[DFT-r2SCAN] Li2O2 (P-62m): unit cell volume = 96.36 Å³, number of atoms in the cell = 12